compound; space group; method; r.m.s. velocity on the Fermi surface [10⁵ m/s]; plasma energy along the a direction [eV]; plasma frequency for light polarized along b [eV]; c-axis plasma frequency [eV]
AlB2-type MgB2; P6/mmm; r²SCAN; 9.21; 7.29; 7.29; 6.74
rhombohedral TiTaC₂; R-3m, #166; r²SCAN; 7.53; 6.19; 6.19; 6.46